Calculated properties

DFT (r2SCAN) predicts that Y₂Fe₅Al₅ (space group Pmmm, #47) has a mean Bader charge (Y) of 1.58 e, a mean Bader charge (Fe) of -1.05 e and a mean Bader charge (Al) of 0.41 e. r²SCAN + spin-orbit coupling gives Ce₂Co₁₅Ga₂ (space group R-3m, #166) an orbital moments (spins along c, Ce) of -0.266 μB and an orbital moments (spins along a, Ce) of -0.255 μB. DFT (r2SCAN) predicts that FeRu₅Ga₆ (space group Immm, #71) has a nearest neighbours (Ru–Ga) of 2.52 Å and a nearest neighbours (Fe–Ga) of 2.67 Å. vdW-DF-C09 gives PtCoNi (space group P3m1, #156) (remark: doubtful: it includes the strain energy of another functional's geometry) a formation energy of 0.07 eV per atom. r²SCAN+rVV10 with HSE06 band edges gives an Au(100)/PbCl₂(100) stack, fit 3 (remark: this method failed a lab check: a barrier's change between two metals on one substrate) an electron barrier of 1.34 eV and a hole barrier of 2.92 eV. DD-RSH-CAM gives tellurium on the zinc site (Te_Zn) in ordered ZnTe₀.₂₅Se₀.₇₅ (space group P-43m, #215) a zero phonon line (electron capture at charge +1) of 1.68 eV, a relaxation energy (electron capture at charge +1) of 0.50 eV, a mean phonon energy (electron capture at charge +1) of 19 meV, a lower bound on the Huang Rhys factor (electron capture at charge +1) of 26.0, a classical barrier to nonradiative capture (electron capture at charge +1) of 0.69 eV and an emission peak if radiative (electron capture at charge +1) of 1.18 eV. hybrid DFT (HSE06) gives K₂Cu₂SnTe₄ (space group Fmm2, #42) a formation energy of -0.59 eV per atom. r²SCAN + spin-orbit coupling predicts that CoRh₄Zn₂Ge (space group P4/mmm, #123) has an orbital moments (spins along c, Co) of 0.085 μB and an orbital moments (spins along a, Co) of 0.094 μB. r²SCAN+rVV10 gives Fm-3m CaF2(111) on Cmcm La3TaO7(110) a work of separation of 0.907 J/m², a shortest distance across of 2.22 Å and an interface dipole of 1.31 eV. DFT (r2SCAN) predicts that La6CoRh2Au (space group R3) has a permittivity at 633 nm (ε1) of -1.5 and a permittivity at 633 nm (ε2) of 18. DFT (r2SCAN) predicts that MgIn₅Ga₂ (space group I4/mmm, #139) has a field gradient Vzz (Mg) of -0.57 ×10²¹ V/m², a field gradient's asymmetry (Mg) of 0.00, a quadrupole coupling size (Mg) of 2.74 MHz, a highest NQR line (Mg) of 0.822 MHz, a field gradient Vzz (Ga) of -1.05 ×10²¹ V/m² and a field gradient's asymmetry (Ga) of 0.14. r²SCAN+rVV10 gives Au2In2SeS3 (space group C2) a nearest neighbours (Au–S) of 2.32 Å, a nearest neighbours (In–S) of 2.48 Å and a nearest neighbours (In–Se) of 2.57 Å. DFT (r2SCAN) predicts that AcS₂ (space group Pnma, #62) has a calculated band gap of 1.31 eV. DFT (r2SCAN) gives Ti₃Ga₂ (space group I4/mmm, #139) a largest atomic moment of 0.70 μB, a magnetisation of 0.00 T, a size of the spin polarisation at Fermi level of 0.00 % and a lead of parallel spins over the best other order of -33 meV per magnetic atom. hybrid DFT (HSE06) predicts that ordered PtGeTe₀.₅Se₀.₅ (space group P2₁, #4) (+2% uniaxial strain along [010], other dimensions held) has a calculated smallest direct gap of 1.006 eV, an energy relative to the unstrained cell of 6.059 meV/atom and a uniaxial stress, positive in tension of 4.908 GPa. hybrid DFT (HSE06) gives PtSe₂ (platinum diselenide) (space group P6₃/m, #176) a net magnetic moment of 0.00 μB per atom. HSE06 + spin-orbit coupling gives electrons in SbTe (space group P-3m1) a Seebeck coefficient at 300 K (doping 1e+18 per cm³) of 79 μV/K, a Seebeck coefficient at 300 K (doping 1e+19 per cm³) of 58 μV/K, a Seebeck coefficient at 300 K (doping 1e+20 per cm³) of -32 μV/K and a Seebeck coefficient at 300 K (doping 1e+21 per cm³) of -38 μV/K. r²SCAN+rVV10 with HSE06 band edges gives a MgSb₂O₆(001)/BaSnO₃(100) heterostructure, fit 2 a valence offset (film less substrate) of -0.219 eV and a conduction offset (film less substrate) of 0.469 eV. Meep, on r²SCAN with the gap of HSE06 gives Ba₃V₂O₈ (barium orthovanadate) (space group R-3m, #166) a wire-grid extinction ratio at 193 nm of 16.4 dB and a wire-grid transmittance at 193 nm of 42 %. strained cells' stresses (r²SCAN) gives Ba₂ZnSb₂ (space group Ibam, #72) a longitudinal modulus, as AMSET was given it of 58 GPa. HSEsol predicts that monoclinic cesium dihydrogen phosphate (space group P2₁/m, #11) has a calculated band gap of 7.08 eV. DFT (r2SCAN) predicts that Sr3CaSn4O12 (space group Pm) has an electrons per atom (filled shells, Sn 5s) of 0.6, a band centre from the valence band top (filled shells, Sn 5s) of -6.40 eV, an electrons per atom (filled shells, Sn 5p) of 0.9, a band centre from the valence band top (filled shells, Sn 5p) of -3.54 eV, an electrons per atom (filled shells, O 2p) of 5.2 and a band centre from the valence band top (filled shells, O 2p) of -1.61 eV. r²SCAN+rVV10 predicts that ordered GeTe₀.₇₅S₀.₂₅ (space group R3m, #160) has a net magnetic moment of 0.00 μB per atom. hybrid DFT (HSE06) predicts that Ti₃Mo₄ (space group I4/mmm, #139) (at 5 GPa) has a density of states within about 0.2 eV of the Fermi level of 0.740 states/eV per atom.